First-principles data

| compound | symmetry | functional | result |
|---|---|---|---|
| C10H5ClO3 | P-1 | r²SCAN+rVV10 shifted to the HSE06 gap | refractive index at long wavelengths 1.84; electronic permittivity 3.37; refractive index at 589 nm 1.89; birefringence at long wavelengths 0.558; birefringence at 589 nm 0.630; Abbe number 20 |
| AlBiNi2Zr2 | I-42d | r²SCAN shifted to the HSE06 gap | refractive index at long wavelengths 4.62; electronic permittivity 21.4; refractive index at 589 nm 4.73; birefringence at long wavelengths 0.027; birefringence at 589 nm 0.242; onset of direct absorption at 1 per μm 0.80 eV |
| P2S8Sr3 | R-3c | r²SCAN+rVV10 shifted to the HSE06 gap | refractive index at long wavelengths 2.09; electronic permittivity 4.35; refractive index at 589 nm 2.15; birefringence at long wavelengths 0.006; birefringence at 589 nm 0.013; Abbe number 23 |
| Ag2Br6InNa | R3 | r²SCAN+rVV10 shifted to the HSE06 gap | refractive index at long wavelengths 2.01; electronic permittivity 4.03; refractive index at 589 nm 2.08; birefringence at long wavelengths 0.008; birefringence at 589 nm 0.007; onset of direct absorption at 1 per μm 3.09 eV |
| Dion–Jacobson Nb2O7PrRb | Imma | r²SCAN shifted to the HSE06 gap | refractive index at long wavelengths 2.02; electronic permittivity 4.06; refractive index at 589 nm 2.06; birefringence at long wavelengths 0.035; birefringence at 589 nm 0.025; Abbe number 29 |
| Cl5MgRb3 | I4/mcm | r²SCAN+rVV10 shifted to the HSE06 gap | refractive index at long wavelengths 1.60; electronic permittivity 2.55; refractive index at 589 nm 1.61; birefringence at long wavelengths 0.000; birefringence at 589 nm 0.000; Abbe number 52 |
| NaNpTiO6 | P-31c | r²SCAN shifted to the HSE06 gap | refractive index at long wavelengths 2.16; electronic permittivity 4.67; refractive index at 589 nm 2.26; birefringence at long wavelengths 0.325; birefringence at 589 nm 0.376; Abbe number 15 |
| AgBi5Sr8 | I-4 | r²SCAN shifted to the HSE06 gap+SOC | refractive index at long wavelengths 3.56; electronic permittivity 12.7; refractive index at 589 nm 3.48; birefringence at long wavelengths 0.176; birefringence at 589 nm 0.173; onset of direct absorption at 1 per μm 0.96 eV |
| Al5CuTe8 | F-43m | r²SCAN shifted to the HSE06 gap+SOC | refractive index at long wavelengths 3.22; electronic permittivity 10.4; refractive index at 589 nm 3.46; onset of direct absorption at 1 per μm 0.91 eV; theoretical onset above band gap 0.21 eV; onset of direct absorption at 10 per μm 2.64 eV |
| S8Sb3Tl3U | R-3m | r²SCAN+rVV10 shifted to the HSE06 gap | refractive index at long wavelengths 3.40; electronic permittivity 11.6; refractive index at 589 nm 4.14; birefringence at long wavelengths 0.085; birefringence at 589 nm 0.107; onset of direct absorption at 1 per μm 1.30 eV |
| FeFr2S2 | Ibam | r²SCAN+rVV10 shifted to the HSE06 gap | refractive index at long wavelengths 2.13; electronic permittivity 4.53; refractive index at 589 nm 2.32; birefringence at long wavelengths 0.342; birefringence at 589 nm 0.638; onset of direct absorption at 1 per μm 2.73 eV |
| CsTlPuO4 | Imma | r²SCAN shifted to the HSE06 gap | refractive index at long wavelengths 2.11; electronic permittivity 4.47; refractive index at 589 nm 2.40; birefringence at long wavelengths 0.421; birefringence at 589 nm 0.987; onset of direct absorption at 1 per μm 2.46 eV |